{"formula": "Cs₄Mn₃Cl₁₂", "sg": "Im3̄m", "xc": "r2SCAN+U", "net magnetic moment [μB per formula unit]": 13.00}
{"formula": "SrAlSiN₃", "sg": "P2₁", "xc": "r2SCAN", "total magnetic moment [μB per formula unit]": 0.00}
{"formula": "pyrochlore Lu₂Ti₂O₇", "sg": "Fd3̄m", "xc": "HSE06", "magnetic moment per formula unit [μB]": 0.00}
{"formula": "Cu₂HgSiSe₂S₂", "sg": "C2", "xc": "r2SCAN", "magnetic moment [μB/formula unit]": 0.00}
{"formula": "Eu₂CuS₃", "sg": "Pnma", "xc": "r2SCAN", "magnetic moment per formula unit [μB]": 13.00}
{"formula": "Mg(OH)2", "sg": "Fd-3m", "xc": "r2SCAN", "magnetic moment per formula unit [μB]": 0.00}
{"formula": "K₂CeUTe₄", "sg": "P2/m", "xc": "r2SCAN+rVV10", "total magnetic moment per formula unit [μB]": 4.0}
{"formula": "L12 Pu₃Ga", "xc": "r2SCAN", "magnetic moment [μB/formula unit]": 17.49}
{"formula": "Cr3Si-type V₃Pt", "xc": "r2SCAN", "net moment [μB/formula unit]": 0.00}
{"formula": "ErMgGa₃", "sg": "Imma", "xc": "r2SCAN", "remark": "4f moments left out", "magnetic moment [μB/formula unit]": 0.00}
{"formula": "Ba₃IrO₅", "sg": "Pnnm", "xc": "r2SCAN+rVV10", "magnetic moment per formula unit [μB]": 1.0}
{"formula": "PdGa", "sg": "P213", "xc": "r2SCAN", "net magnetic moment [μB/formula unit]": 0.00}
{"formula": "BaAg₃Al₅", "sg": "Cmcm", "xc": "PBEsol", "magnetic moment [μB/formula unit]": 0.00}
{"formula": "CoPdP", "sg": "P4/nmm", "xc": "r2SCAN", "net moment [μB/formula unit]": 0.00}
{"formula": "Co₈Fe₄Si₃Ge", "sg": "Pm3̄m", "xc": "PBEsol", "remark": "another spin order may be lower", "total spin moment [μB/formula unit]": 20.73}
{"formula": "Ni₅CuP", "sg": "P4/mmm", "xc": "PBE", "net moment [μB per formula unit]": 0.00}